DFT results

formula & method & remark & result \\
\hline
ZnSnP$_2$(101) on CdSnP$_2$(101), coincidence cell 3 & r²SCAN+rVV10 with dielectric-dependent hybrid r²SCAN band edges & not checked against measurements & VBO (ZnSnP$_2$ − CdSnP$_2$) 0.06 eV; CBO (ZnSnP$_2$ − CdSnP$_2$) 0.55 eV \\
cubic CdSe(110) on MgO(100) & r²SCAN+rVV10 with HSE06 band edges & - & VBO (CdSe − MgO) 1.11 eV; CBO (CdSe − MgO) -4.19 eV \\
HfS$_2$(0001) on Si$_3$Ge(112) [diamond structure (110)] & r²SCAN+rVV10 with HSE06 band edges & - & VBO (HfS$_2$ − Si$_3$Ge) -0.80 eV; CBO (HfS$_2$ − Si$_3$Ge) 0.22 eV \\
RbBr(110) on LaYO$_3$(100) & r²SCAN+rVV10 with HSE06 band edges & - & VBO (RbBr − LaYO$_3$) -1.13 eV; CBO (RbBr − LaYO$_3$) -2.12 eV \\
SnF$_4$(001) on ThOSe(001) & r²SCAN+rVV10 with HSE06 band edges & - & VBO (SnF$_4$ − ThOSe) -5.61 eV; CBO (SnF$_4$ − ThOSe) -1.38 eV \\
GaP(100) on cubic LaAlO$_3$(100), coincidence cell 3 & r²SCAN+rVV10 with HSE06 band edges & - & VBO (GaP − LaAlO$_3$) 2.79 eV; CBO (GaP − LaAlO$_3$) 0.135 eV \\
BaAgSb(10-12) on Ca$_2$SiO$_4$(110) & r²SCAN+rVV10 with HSE06 band edges & - & VBO (BaAgSb − Ca$_2$SiO$_4$) 3.12 eV; CBO (BaAgSb − Ca$_2$SiO$_4$) -2.46 eV \\
I41/a AgTcO4(112) on P2/c InTaO4(010) & r²SCAN+rVV10 with HSE06 band edges & - & VBO (AgTcO$_4$ − InTaO$_4$) 0.34 eV; CBO (AgTcO$_4$ − InTaO$_4$) -2.51 eV \\